DFT results

Boltzmann equation in r²SCAN+U predicts that langbeinite-type Cs2Ni2Mo3O12 (temperature: 300) (remark: without scattering by spins) has a mean lattice thermal conductivity at 300 K by the Boltzmann equation in r2SCAN+U of 0.93 W/(m K), a lattice thermal conductivity in its worst direction at 300 K by the Boltzmann equation in r2SCAN+U of 0.93 W/(m K) and a ratio of the best direction's lattice thermal conductivity to the worst's at 300 K by the Boltzmann equation in r2SCAN+U of 1.00.